First-principles data

Within r²SCAN, LaNiCuP2 [No. 119] is found to have a ΔE_hull of 26 meV per atom, a cohesive energy of the solid of 4.79 eV/atom, a Fermi-level density of states of 0.47 per eV per atom, a γ_band of 5.50 mJ/(mol K²) and a ρ of 6.51 g/cm^3. Within r²SCAN, UPTe [No. 139] is found to have a ΔE_hull of 6 meV per atom, a cohesive energy of the solid of 4.72 eV/atom, a Fermi-level density of states of 0.29 per eV per atom, a γ_band of 2.07 mJ/(mol K²), a ρ of 8.99 g/cm^3 and a spin-orbit-corrected formation energy per atom of -1.021 eV/atom. Within r²SCAN, Cu3Au2Ga [No. 65] is found to have a ΔE_hull of 35 meV per atom, a cohesive energy of the solid of 3.63 eV/atom, a Fermi-level density of states of 0.29 per eV per atom, a γ_band of 4.08 mJ/(mol K²), a ρ of 12.85 g/cm^3 and a spin-orbit-corrected formation energy per atom of -0.074 eV/atom. Within r²SCAN, Ba6RhAg [No. 148] is found to have a ΔE_hull of 23 meV per atom, a cohesive energy of the solid of 2.74 eV/atom, a Fermi-level density of states of 0.80 per eV per atom, a γ_band of 15.04 mJ/(mol K²) and a ρ of 4.14 g/cm^3. Within r²SCAN, Re3N [No. 187] is found to have a ΔE_hull of 0.0 meV per atom, a cohesive energy of the solid of 6.96 eV/atom, a Fermi-level density of states of 0.42 per eV per atom, a γ_band of 3.96 mJ/(mol K²), a ρ of 19.46 g/cm^3 and a spin-orbit-corrected formation energy per atom of -0.066 eV/atom. TlCuPaTe4 [No. 11] was studied in r2SCAN+rVV10, where its ΔE_hull equals 0.0 meV per atom, its cohesive energy of the solid equals 3.95 eV/atom, its Fermi-level density of states equals 0.19 per eV per atom, its γ_band equals 3.08 mJ/(mol K²), its ρ equals 8.05 g/cm^3 and its spin-orbit-corrected formation energy per atom equals -0.602 eV/atom. Within r²SCAN, La2CuZnSi2 [No. 187] is found to have a ΔE_hull of 6 meV per atom, a cohesive energy of the solid of 4.45 eV/atom, a Fermi-level density of states of 0.73 per eV per atom, a γ_band of 10.32 mJ/(mol K²) and a ρ of 5.80 g/cm^3. Mg2CuAu3 [No. 65] was studied in r²SCAN, where its ΔE_hull equals 19 meV per atom, its cohesive energy of the solid equals 3.36 eV/atom, its Fermi-level density of states equals 0.27 per eV per atom, its γ_band equals 3.84 mJ/(mol K²), its ρ equals 11.88 g/cm^3 and its spin-orbit-corrected formation energy per atom equals -0.432 eV/atom. Within r²SCAN, Nb2GaC [No. 160] is found to have a ΔE_hull of 0.0 meV per atom, a cohesive energy of the solid of 6.43 eV/atom, a Fermi-level density of states of 0.41 per eV per atom, a γ_band of 3.88 mJ/(mol K²) and a ρ of 7.71 g/cm^3. In experiments on Nb2GaC (P63/mmc), the density is 7.73 g/cm³. Within r²SCAN, Ag7SeS2F2 [No. 44] is found to have a ΔE_hull of 77 meV per atom, a cohesive energy of the solid of 2.94 eV/atom, a Fermi-level density of states of 0.27 per eV per atom, a γ_band of 7.6 mJ/(mol K²) and a ρ of 6.46 g/cm^3. YMgAl4 [Immm] was studied in r²SCAN, where its ΔE_hull equals 37 meV per atom, its cohesive energy of the solid equals 3.65 eV/atom, its Fermi-level density of states equals 0.35 per eV per atom, its γ_band equals 4.92 mJ/(mol K²) and its ρ equals 3.08 g/cm^3. Experimentally, YMgAl4 (MgZn2 type, P63/mmc) has a density of 3.48 g/cm³ (X-ray density, X-ray diffraction). Within r²SCAN, Ti4CrPd3 [No. 123] is found to have a ΔE_hull of 41 meV per atom, a cohesive energy of the solid of 4.72 eV/atom, a Fermi-level density of states of 0.68 per eV per atom, a γ_band of 12.88 mJ/(mol K²) and a ρ of 7.65 g/cm^3. Co2Si3P [P-4m2] was studied in r²SCAN, where its ΔE_hull equals 64 meV per atom, its cohesive energy of the solid equals 4.84 eV/atom, its Fermi-level density of states equals 0.25 per eV per atom, its γ_band equals 3.54 mJ/(mol K²) and its ρ equals 5.21 g/cm^3. MnAsSe [No. 31] was studied in r²SCAN, where its ΔE_hull equals 168 meV per atom, its cohesive energy of the solid equals 3.33 eV/atom, its Fermi-level density of states equals 0.32 per eV per atom, its γ_band equals 2.25 mJ/(mol K²) and its ρ equals 5.63 g/cm^3. PrFeSb3 [Pbcm] was studied in r²SCAN, where its ΔE_hull equals 53 meV per atom, its Fermi-level density of states equals 0.38 per eV per atom, its γ_band equals 4.50 mJ/(mol K²), its ρ equals 7.41 g/cm^3 and its net magnetic moment excluding 4f moments equals 0.00 μB per formula unit. Within r²SCAN, Co3Ga2Ge2 [No. 71] is found to have a ΔE_hull of 57 meV per atom, a cohesive energy of the solid of 4.04 eV/atom, a Fermi-level density of states of 0.38 per eV per atom, a γ_band of 6.30 mJ/(mol K²) and a ρ of 8.43 g/cm^3.